Calculated properties

Mg5Y (Cmmm), +3.6% [001]/[100] shear strain by hybrid DFT (HSE06) (remark: without LO-TO splitting) -> highest-frequency Γ mode without LO–TO splitting 238 1/cm